DFT results

At the r²SCAN level, the indium lithium oxide InLiO (P4/mmm) shows a conventional cell volume (Z = 1) of 39.90 Å³.
According to MS2, Nb3Au (P4/mmm) has a volume of the unit cell of 71.01 Å³ and a number of atoms in the cell of 4.
At the EAM (force field) level, TiAg intermetallic (P4/mmm) shows a conventional cell volume of 35.43 Å³, a number of atoms in the cell of 2 and a volume per atom of 17.71 Å³.
According to PBE, cerussite (PbCO3) (Pnma) has a cell volume V of 281.9 Å³ and a number of atoms in the cell of 20.
According to rVV10, antifluorite Li2Se (Fm-3m) has a unit cell volume of 217.7 Å³, a number of formula units Z of 4 and a volume per atom of 18.14 Å³.
At the r2SCAN+U level, the ruthenium molybdenum fluoride RuMoF6 (Imma) shows a cell volume V of 619.2 Å³ and a number of formula units Z of 4.
At the r2SCAN+rVV10 level, the tin niobium oxide SnNb2O7 (Cm) shows a unit cell volume (60 atoms) of 834.6 Å³.
According to MS2, Mg2GeSe4 (Pnma) has a cell volume (Z = 4) of 665.6 Å³.
At the r²SCAN level, the beryllium niobium oxide BeNb3O6 (Cmc21) shows a cell volume V (Z = 4) of 446.4 Å³.
According to r²SCAN, the lanthanum phosphide La2P (Pnnm) has a unit-cell volume (6 atoms) of 201.5 Å³.
At the r2SCAN+U level, the barium manganese platinum oxide Ba2MnPtO6 (P-3m1) shows a cell volume V (Z = 1) of 144.7 Å³.
At the PET-MAD-S 1.6 (machine-learned potential) level, Ga2S2Te (I41md) shows a unit-cell volume (20 atoms) of 517.6 Å³ and a volume per atom of 25.88 Å³.
According to rev-vdW-DF2, BaMg(O2)2 (P4/mmm) has a volume of the unit cell of 84.96 Å³ and a number of atoms in the cell of 6.
At the PBE level, IrRh5 intermetallic (C2/m) shows a volume of the conventional unit cell (Z = 2) of 169.4 Å³.
According to r²SCAN, ScTiIr2 (Fm-3m) has a unit cell volume of 252.2 Å³ and a number of formula units Z of 4.
At the optB86b-vdW level, the barium calcium osmium oxide BaCaOsO6 (P3) shows a unit-cell volume of 117.9 Å³ and a number of formula units Z of 1.
At the r2SCAN0+SOC level, Ca2MgNBi (P4/mmm) shows a cell volume V of 105.1 Å³ and a number of atoms in the cell of 5.
According to HSE06, Cu3ZnNi4V16O48 (C2) has a cell volume (Z = 2) of 1907 Å³ and a volume per atom of 13.24 Å³.
According to SCAN, W2GaSi3 (P4mm) has a conventional cell volume of 82.54 Å³ and a number of atoms in the cell of 6.
According to r²SCAN, Sc3Ru3BP2 (P-62m) has a unit-cell volume (9 atoms) of 126.9 Å³.
At the r2SCAN+U level, the mercury manganese fluoride HgMnF6 (R-3) shows a unit-cell volume (hexagonal axes, 24 atoms) of 318.7 Å³.
At the r²SCAN level, zinc-blende GaAs (F-43m) shows a unit cell volume (8 atoms) of 181.8 Å³.
According to r2SCAN+D4, In4P2AsSb (R3m) has a unit cell volume (hexagonal axes) of 681.1 Å³ and a number of formula units Z of 3.
At the SCAN level, the magnesium cadmium selenide MgCd2Se3 (Imm2) shows a cell volume (12 atoms) of 332.5 Å³.